Simulation summary

orthorhombic TaCr2Si6 (C222) | r²SCAN | elastic constant (C44) 148 GPa | elastic constant (C55) 159 GPa | elastic constant (C66) 158 GPa
tetragonal Ti10VBi5 (I422) | r²SCAN | electrons per atom (filled shells, Ti 3d) 3.0 | band centre from the Fermi level (filled shells, Ti 3d) -1.37 eV | electrons per atom (filled shells, V 3d) 3.9 | band centre from the Fermi level (filled shells, V 3d) -1.55 eV | electrons per atom (filled shells, Bi 6s) 1.6 | band centre from the Fermi level (filled shells, Bi 6s) -12.00 eV
Hf2WNi (P4/mmm) | r²SCAN | unscreened plasma energy of free electrons 5.10 eV | least unscreened plasma energy over polarisations 4.38 eV | lowest plasmon 12.67 eV | plasmonic quality −ε1/ε2 at 633 nm 0.14 | sunlight absorbed by an opaque piece 40 % | daylight through a 10 nm film 25 %
CuAu2InO6 (C2/c), holes | HSE06+SOC | highest power factor over relaxation time (300 K) 13 ×10¹⁰ W/(m K² s) | highest power factor over relaxation time (600 K) 20 ×10¹⁰ W/(m K² s) | highest power factor over relaxation time (900 K) 23 ×10¹⁰ W/(m K² s)
monoclinic ordered Cd0.5Zn0.5Sb2 (P2_1/c) | strained cells' levels (r²SCAN, without spin-orbit coupling) | electrons' deformation potential 2.5 eV
orthorhombic BaZn3 (Cmcm) | r²SCAN (remark: metallic, and in good metals electrons carry most of the heat) | bulk over shear modulus 2.16 | longitudinal sound speed 3.46 km/s | transverse sound speed 1.85 km/s | mean sound speed 2.06 km/s | Debye temperature 214 K | minimum lattice thermal conductivity 0.48 W/(m K)
Ga4GeSe7 (Pc) | r²SCAN+rVV10 | volume 26.1 Å³ per atom
orthorhombic Sr2Ga2O5 (Pbca) | r²SCAN | net moment 0.00 μB per atom
CaPdSi (P21/c) | r²SCAN | resistivity at 300 K 68.0 μΩ cm
tetragonal TaNbPd (P4/nmm) | HSE12 | density of states within about 0.2 eV of the Fermi level 0.547 states/eV per atom
trigonal GaSiO3 (P-31m), CB electrons | r²SCAN+SOC | highest power factor over relaxation time (with a coefficient of at least 100 microvolt per K, 300 K) 2.7 ×10¹⁰ W/(m K² s) | highest power factor over relaxation time (with a coefficient of at least 100 microvolt per K, 600 K) 25 ×10¹⁰ W/(m K² s)
(001) monoclinic TaVO4 surface (P2_1/c), outermost layer 2 O, subsurface TaV | r²SCAN+U | surface energy 1.54 J/m²
rhombohedral Gd3Pt4 (R-3) | r²SCAN | mean Bader basin volume (Gd) 16.1 Å³ | mean Bader basin volume (Pt) 24.7 Å³
tetragonal Sc3Zn2In (P4/mmm) | BEEF-vdW (remark: without LO-TO splitting) | top optical phonon 205 cm⁻¹
trigonal Ba3Bi2MgO9 (P-3m1) | r²SCAN+SOC (remark: The undoped crystal's own electrons and holes change the coefficient by 10 μV/K or more up to 10²¹ per cm³ at 300 K, up to 10²¹ at 600 K and up to 10²¹ at 900 K, and the second set's often at heavier doping and lower temperature too. Those values, of which some even have their sign reversed, hang on the overlap, and on giving electrons and holes the same relaxation time. r2SCAN can close a real gap. HSE06 gives these bands a gap of 0.74 eV) | undoped Seebeck coefficient (a, 300 K) -21 μV/K | undoped Seebeck coefficient (a, 600 K) -37 μV/K | undoped Seebeck coefficient (a, 900 K) -48 μV/K | undoped Seebeck coefficient (c, 300 K) -30 μV/K | undoped Seebeck coefficient (c, 600 K) -45 μV/K | undoped Seebeck coefficient (c, 900 K) -53 μV/K
Ir3Ga2Al (P4/mmm) | r²SCAN | lattice constant a 3.014 Å | lattice constant c 9.050 Å | density 15.01 g/cm³ | mean distance to the nearest neighbour 2.608 Å
trigonal Pb3Zr2TiO9 (P3m1) | r²SCAN | bulk modulus 129 GPa
orthorhombic zirconia (Pca2_1), Ru_i | HSE (remark: further charges may be stable) | transition level above valence band (0/-2) 4.62 eV | transition level below conduction band (0/-2) 0.89 eV
orthorhombic HfCuIn (Cmcm) | r²SCAN | states at the Fermi level 0.42 per eV per atom
triclinic C27H41NO8S (P1) | r²SCAN+SOC | valence spin splitting 0.00 meV | conduction spin splitting 0.00 meV
tetragonal HfScAg8 (P4/m) | r²SCAN | volume 17.7 Å³ per atom
orthorhombic BaSn2Te3 (Pmc2_1) | r²SCAN+rVV10 | electron mass (along a) 0.16 m_e | electron mass (along c) 0.30 m_e | electron mass (along b) 0.84 m_e
Cd/CdS(000-1) metal-semiconductor junction | r²SCAN | interface energy 0.30 J/m²
aluminum nitride, Be_Al-Mg_Al pair | r²SCAN | lowest energy found relative to the nearest pair (charge -2, 4.37 Å apart) -0.19 eV